crystal  symmetry  functional  result
SrO  P4/nmm  PBE+D4  unit cell volume 69.98 Å³; number of formula units Z 2
tetragonal ordered Cs$_{0.5}$Rb$_{1.5}$Te  P-4m2, tetragonal  B3PW91  cell volume V 330.9 Å³; number of atoms in the cell 6
monoclinic Mo$_{2}$SSe$_{2}$Te  Pm, monoclinic  HSE06+D3  volume of the unit cell 124.2 Å³; number of formula units Z 1
cubic GeMg$_{2}$O$_{4}$  Fd-3m, cubic  DFT-HSE06  unit cell volume 561.1 Å³; number of atoms in the cell 56; volume per atom 10.02 Å³